Calculated properties

- Bi2GeMg (space group P-1): r2SCAN+rVV10 total spin moment 0.00 μB/formula unit
- Cu2FeGaTe4 (space group I-4): GGA-PBEsol (remark: other calculations of this phase find no net moment) total spin moment 3.61 μB/formula unit